DFT results

formula & space group & theory & result \\
\hline
In₃Ni₂PdY₃ & No. 189 & r²SCAN & shear modulus of elasticity 34.5 GPa; Young modulus 92.1 GPa; Poisson's ratio (μ) 0.34; theoretical density 7.44 g/cm³; K 93.2 GPa; universal anisotropy index A^U 1.0 \\
CuO₈Tc₂ & No. 2 & r²SCAN+rVV10 & shear modulus of elasticity 15.4 GPa; Young modulus 38.2 GPa; Poisson's ratio (μ) 0.24; theoretical density 4.13 g/cm³; K 18.8 GPa; universal anisotropy index A^U 4.0 \\
As₄S₂₉ & No. 1 & r²SCAN+rVV10 & shear modulus of elasticity 3 GPa; Young modulus 9 GPa \\
YMgNiZn & F-43m & r²SCAN & shear modulus of elasticity 34.2 GPa; Young modulus 89.2 GPa; Poisson's ratio (μ) 0.30; theoretical density 5.43 g/cm³; K 75.6 GPa; universal anisotropy index A^U 0.07 \\